Simulation summary

compound & symmetry & theory & result \\
\hline
Al2Au2Y & P4/nmm, No. 129 & r²SCAN & interband imaginary permittivity ε″ at 3 eV 9.3; interband imaginary permittivity ε″ at 5 eV 7.2 \\
Ge2SnTe3Y6 & C2/m, No. 12 & r2SCAN+rVV10 & interband imaginary permittivity ε″ at 0.5 eV 9.9; interband imaginary permittivity ε″ at 0.75 eV 11; interband imaginary permittivity ε″ at 1 eV 13; interband imaginary permittivity ε″ at 1.25 eV 14; interband imaginary permittivity ε″ at 1.5 eV 14; interband imaginary permittivity ε″ at 2 eV 11 \\
CuGePd6Sr2 & C2/m, No. 12 & r²SCAN & interband imaginary permittivity ε″ at 3 eV 10; interband imaginary permittivity ε″ at 5 eV 4.0 \\
RhPdCu & P4/nmm & r²SCAN & interband imaginary permittivity ε″ at 0.5 eV 153; interband imaginary permittivity ε″ at 0.75 eV 121; interband imaginary permittivity ε″ at 1 eV 65; interband imaginary permittivity ε″ at 1.25 eV 38; interband imaginary permittivity ε″ at 1.5 eV 34; interband imaginary permittivity ε″ at 2 eV 22 \\
Cu5GeZn2 & I4/mmm, No. 139 & r²SCAN & interband imaginary permittivity ε″ at 0.5 eV 56; interband imaginary permittivity ε″ at 0.75 eV 29; interband imaginary permittivity ε″ at 1 eV 22; interband imaginary permittivity ε″ at 1.25 eV 19; interband imaginary permittivity ε″ at 1.5 eV 13; interband imaginary permittivity ε″ at 2 eV 12 \\
Ba3LaAl8 & R3m & r²SCAN & interband imaginary permittivity ε″ at 0.5 eV 73; interband imaginary permittivity ε″ at 0.75 eV 58; interband imaginary permittivity ε″ at 1 eV 36; interband imaginary permittivity ε″ at 1.25 eV 33; interband imaginary permittivity ε″ at 1.5 eV 32; interband imaginary permittivity ε″ at 2 eV 18 \\
SrMgGa3 & Cmcm & r²SCAN & interband imaginary permittivity ε″ at 0.5 eV 43; interband imaginary permittivity ε″ at 0.75 eV 23; interband imaginary permittivity ε″ at 1 eV 18; interband imaginary permittivity ε″ at 1.25 eV 14; interband imaginary permittivity ε″ at 1.5 eV 16; interband imaginary permittivity ε″ at 2 eV 17 \\
CoIrCuGe & F-43m & r²SCAN & interband imaginary permittivity ε″ at 3 eV 9.9; interband imaginary permittivity ε″ at 5 eV 9.3 \\
Ca3Pd4Sn2 & C2/m, No. 12 & r²SCAN & interband imaginary permittivity ε″ at 3 eV 6.9; interband imaginary permittivity ε″ at 5 eV 5.6 \\
MnP-type RhSb & - & r²SCAN & interband imaginary permittivity ε″ at 3 eV 14; interband imaginary permittivity ε″ at 5 eV 14 \\
SrSnS2F & P4/nmm & r²SCAN & interband imaginary permittivity ε″ at 3 eV 4.8; interband imaginary permittivity ε″ at 5 eV 4.9 \\
Y2AgAu3 & P-3m1 & r²SCAN & interband imaginary permittivity ε″ at 0.5 eV 125; interband imaginary permittivity ε″ at 0.75 eV 68; interband imaginary permittivity ε″ at 1 eV 30; interband imaginary permittivity ε″ at 1.25 eV 15; interband imaginary permittivity ε″ at 1.5 eV 12; interband imaginary permittivity ε″ at 2 eV 9.6 \\
Sc6Bi2Sb3Te & C2/m & r2SCAN+rVV10 & interband imaginary permittivity ε″ at 0.5 eV 4.5; interband imaginary permittivity ε″ at 0.75 eV 8.6; interband imaginary permittivity ε″ at 1 eV 11; interband imaginary permittivity ε″ at 1.25 eV 12; interband imaginary permittivity ε″ at 1.5 eV 13; interband imaginary permittivity ε″ at 2 eV 14 \\
Ca2NbIr3 & P63/mmc & r²SCAN & interband imaginary permittivity ε″ at 0.5 eV 50; interband imaginary permittivity ε″ at 0.75 eV 31; interband imaginary permittivity ε″ at 1 eV 33; interband imaginary permittivity ε″ at 1.25 eV 35; interband imaginary permittivity ε″ at 1.5 eV 27; interband imaginary permittivity ε″ at 2 eV 23 \\
Ba3ScSe8Y3 & R-3m, No. 166 & r2SCAN+rVV10 & interband imaginary permittivity ε″ at 3 eV 0.56; interband imaginary permittivity ε″ at 5 eV 7.3 \\
SrCaMg2In2 & P-3m1 & r²SCAN & interband imaginary permittivity ε″ at 3 eV 11; interband imaginary permittivity ε″ at 5 eV 3.5 \\
C2NbTa2 & C2/c, No. 15 & r²SCAN & interband imaginary permittivity ε″ at 3 eV 15; interband imaginary permittivity ε″ at 5 eV 12 \\
PdZn2Zr & Cmcm, No. 63 & r²SCAN & interband imaginary permittivity ε″ at 0.5 eV 78; interband imaginary permittivity ε″ at 0.75 eV 47; interband imaginary permittivity ε″ at 1 eV 38; interband imaginary permittivity ε″ at 1.25 eV 29; interband imaginary permittivity ε″ at 1.5 eV 23; interband imaginary permittivity ε″ at 2 eV 20 \\
La2NiB10 & Pbam & r²SCAN & interband imaginary permittivity ε″ at 3 eV 8.4; interband imaginary permittivity ε″ at 5 eV 8.3 \\
SrAu2Sn2 & I4/mmm & r²SCAN & interband imaginary permittivity ε″ at 0.5 eV 32; interband imaginary permittivity ε″ at 0.75 eV 29; interband imaginary permittivity ε″ at 1 eV 28; interband imaginary permittivity ε″ at 1.25 eV 23; interband imaginary permittivity ε″ at 1.5 eV 22; interband imaginary permittivity ε″ at 2 eV 7.5 \\
La2Ag15In2 & R-3m & r²SCAN & interband imaginary permittivity ε″ at 3 eV 6.0; interband imaginary permittivity ε″ at 5 eV 4.6 \\
GeNSc2 & R-3m, No. 166 & r²SCAN & interband imaginary permittivity ε″ at 3 eV 12; interband imaginary permittivity ε″ at 5 eV 7.6 \\
InTe3 & Cmcm & r2SCAN+rVV10 & interband imaginary permittivity ε″ at 0.5 eV 69; interband imaginary permittivity ε″ at 0.75 eV 26; interband imaginary permittivity ε″ at 1 eV 20; interband imaginary permittivity ε″ at 1.25 eV 21; interband imaginary permittivity ε″ at 1.5 eV 23; interband imaginary permittivity ε″ at 2 eV 21 \\
As2CaMg2Pd2 & R-3m, No. 166 & r²SCAN & interband imaginary permittivity ε″ at 0.5 eV 11; interband imaginary permittivity ε″ at 0.75 eV 4.0; interband imaginary permittivity ε″ at 1 eV 7.0; interband imaginary permittivity ε″ at 1.25 eV 13; interband imaginary permittivity ε″ at 1.5 eV 15; interband imaginary permittivity ε″ at 2 eV 10 \\
Si3Tc5 & I4/mcm, No. 140 & r²SCAN & interband imaginary permittivity ε″ at 0.5 eV 113; interband imaginary permittivity ε″ at 0.75 eV 66; interband imaginary permittivity ε″ at 1 eV 44; interband imaginary permittivity ε″ at 1.25 eV 37; interband imaginary permittivity ε″ at 1.5 eV 29; interband imaginary permittivity ε″ at 2 eV 24 \\
HfPt5P & P4/mmm & r²SCAN & interband imaginary permittivity ε″ at 3 eV 21; interband imaginary permittivity ε″ at 5 eV 11 \\
gold(I) phosphide & Pmmn, No. 59 & r²SCAN & interband imaginary permittivity ε″ at 3 eV 10; interband imaginary permittivity ε″ at 5 eV 7.4 \\
AuGaZn3 & P21, No. 4 & r²SCAN & interband imaginary permittivity ε″ at 0.5 eV 99; interband imaginary permittivity ε″ at 0.75 eV 84; interband imaginary permittivity ε″ at 1 eV 63; interband imaginary permittivity ε″ at 1.25 eV 49; interband imaginary permittivity ε″ at 1.5 eV 39; interband imaginary permittivity ε″ at 2 eV 31 \\
Y2Sc2BCl5 & C2/m & r²SCAN & interband imaginary permittivity ε″ at 3 eV 2.3; interband imaginary permittivity ε″ at 5 eV 3.4 \\
Ba2PPt6Sn & C2/m, No. 12 & r²SCAN & interband imaginary permittivity ε″ at 0.5 eV 35; interband imaginary permittivity ε″ at 0.75 eV 31; interband imaginary permittivity ε″ at 1 eV 27; interband imaginary permittivity ε″ at 1.25 eV 21; interband imaginary permittivity ε″ at 1.5 eV 19; interband imaginary permittivity ε″ at 2 eV 19 \\
Ir4Sn3Sr2Zn & P-4m2, No. 115 & r²SCAN & interband imaginary permittivity ε″ at 3 eV 9.3; interband imaginary permittivity ε″ at 5 eV 4.8 \\
IrP2RuSr & I-4m2, No. 119 & r²SCAN & interband imaginary permittivity ε″ at 0.5 eV 14; interband imaginary permittivity ε″ at 0.75 eV 6.8; interband imaginary permittivity ε″ at 1 eV 10; interband imaginary permittivity ε″ at 1.25 eV 9.5; interband imaginary permittivity ε″ at 1.5 eV 12; interband imaginary permittivity ε″ at 2 eV 14 \\